First-principles data

- Mg2Pd5GeSi2 (P4/mbm): r2SCAN meta-GGA interband ε$_{2}$ at 3 eV 8.0, interband ε$_{2}$ at 5 eV 6.6